Computed values

Crystal, Symmetry, Case, Functional, Remark, Result
Ni6GaSb, P4/mmm, -, r2SCAN, -, shear modulus of elasticity 87.7 GPa; elastic modulus 229 GPa; Poisson ratio 0.31; density ρ 9.57 g/cm^3; bulk modulus B 196 GPa; elastic anisotropy index Aᵁ 0.42
cubic iron lead fluoride (FePbF₆), Fm3̄m, -, r2SCAN, -, density of electronic states g(E) within roughly 0.2 eV on either side of the Fermi level 0.100 states/eV per atom; spin polarisation of the electronic states near the Fermi level -56.66 %; largest local magnetic moment (spin contribution) 3.966 μ_B
rhombohedral yttrium gold sulfide (YAuS₂), R3̄m, antisite Y on the Au sublattice (Y_Au), r2SCAN+rVV10 with HSE06 band edges, further charges may be stable, "ZPL energy for electron capture by the +2 charge state 1.40 eV; relaxation energy E_rel (electron capture, initial charge +2) 0.68 eV; mean energy of the phonons coupled to electron capture by a center of charge +2 8 meV; lower-bound estimate of the Huang–Rhys parameter S for electron trapping in charge state +2 89.2; classical electron capture barrier for charge state +2 0.19 eV; peak emission energy Eem for electron capture at charge +2 (if radiative) 0.72 eV"
hexagonal yttrium iron nickel boride (Y₂Fe₅Ni₃B₂), P6mm, -, r2SCAN, -, average Bader charge of Y 1.66 e; average Bader charge of Fe -0.15 e; average Bader charge of Ni -0.43 e; average Bader charge of B -0.66 e